First-principles data

We ran r²SCAN on a random alloy of Cd0.25Mg0.75SiAs2 (space group I-42d) and found that its ΔEf is -0.4 eV/atom.
When TiTaO₄ (space group No. 65) is calculated with r2SCAN+U, the ΔEf is -3.2 eV/atom.
When Ba2LaYSe4 (space group P2/m) is calculated with r2SCAN+rVV10, the ΔEf is -2.3 eV/atom.
We ran r2SCAN+rVV10 on Th3P4-type Th₃Sb₄ and found that its ΔEf is -1.1 eV/atom.
When Fe₅Rh₆Pt (space group No. 65) is calculated with r²SCAN, the ΔEf is -0.2 eV/atom.
We ran r²SCAN on ZrAsTe (space group Immm) and found that its ΔEf is -1.0 eV/atom.
When UIr2Si2 (space group I4/mmm) is calculated with r²SCAN, the ΔEf is -1.0 eV/atom.
We ran r²SCAN on Sr₃Al₂Sn₄ (space group No. 12) and found that its ΔEf is -0.6 eV/atom.
When LuPt₅As (space group No. 123) is calculated with WC (remark: doubtful: it includes the strain energy of another functional's geometry), the ΔEf is -0.7 eV/atom.
We ran r2SCAN+rVV10 on Zr3S4Se2 (space group Cm) and found that its ΔEf is -1.8 eV/atom.
We ran r²SCAN on Pd2SnSb (space group Pbcm) and found that its ΔEf is -0.5 eV/atom.
When CoGa₂Al₆ (space group No. 189) is calculated with r2SCAN+rVV10, the ΔEf is -0.1 eV/atom.